Computed values

We ran DFT (r2SCAN) on NaSnAs (space group Pca21, orthorhombic) and found that its cell volume V (Z = 4) is 311.5 Å³.
We ran DFT (r2SCAN) on MgNdNi2P2 (space group P-3m1, trigonal) (remark: doubtful: it relaxed to a cell whose proportions differ from the given one's by over 8%) and found that its cell volume V is 96.41 Å³, its number of formula units Z is 1 and its volume per atom is 16.07 Å³.
When InAl3N2As2 (space group Cmm2, orthorhombic) is calculated with DFT-PBEsol, the cell volume V is 268.6 Å³ and the number of atoms in the cell is 16.
When Bi6Cu3S10I (space group Pnma, orthorhombic) is calculated with revPBE, the cell volume V (80 atoms) is 2050 Å³.
We ran r2SCAN+rVV10 on Rb2PaPu2Se6 (space group C2/m, monoclinic) and found that its cell volume V (22 atoms) is 752.6 Å³ and its volume per atom is 34.21 Å³.
When CuSeO3 (copper(II) selenite) (space group P21/m, monoclinic) is calculated with DFT-PBEsol, the cell volume V is 224.7 Å³, the number of formula units Z is 4 and the volume per atom is 11.23 Å³.
When MgPt2Ga (space group Fmmm) is calculated with PET-MAD-S 1.6 (machine-learned potential), the cell volume V is 239.7 Å³ and the number of atoms in the cell is 16.
When PbSnSeTe (space group P21/m) is calculated with DFT (r2SCAN), the cell volume V (Z = 2) is 247.5 Å³.
We ran PBE+D3(BJ) on alpha-caesium chloride (space group Pm-3m, cubic) and found that its cell volume V (Z = 1) is 70.65 Å³ and its volume per atom is 35.32 Å³.
When GaF3 (gallium trifluoride) (space group R-3c, rhombohedral) is calculated with vdW-DF3-opt2, the cell volume V (hexagonal axes, 24 atoms) is 276.5 Å³.
We ran DFT (LDA) on TiNbGe4 (space group F222) and found that its cell volume V is 367.5 Å³, its number of atoms in the cell is 24 and its volume per atom is 15.31 Å³.
When 2H-tantalum(IV) sulfide is calculated with DFT (LDA), the cell volume V is 107.4 Å³, the number of atoms in the cell is 6 and the volume per atom is 17.90 Å³.